orthorhombic titanium niobium boride Ti2NbB4 (#71) by DFT-PBEsol → unit-cell volume (Z = 2) 136.6 Å³
Ac2Al2Ge (Cmcm) by DFT-r2SCAN → unit cell volume 568.4 Å³, number of atoms in the cell 20